Calculated properties

evGW@r2SCAN gives GaBiTe2 in C2/m a calculated E_g of 0.31 eV.

r2SCAN+rVV10 predicts that hexagonal Pd₅Mg in No. 189 has a DOS within ~0.2 eV of E_F of 1.131 states/eV per atom.

r2SCAN gives monoclinic Ba(BrO₃)₂·H₂O in No. 15 a mean atomic volume of 14.4 Å3/atom.

r2SCAN+rVV10 predicts that tetragonal MoO₂(001) grown on PbSe(100) has a minimum interfacial distance of 2.50 angstrom.